DFT results

Compound, Space group, Theory, Calculated band gap [eV], observed
ordered ZnTe0.5Se0.5, "P-4m2, tetragonal", HSEsol, 1.85, "ZnTe0.5Se0.5 (alloy, F-43m): band gap 2.3 eV"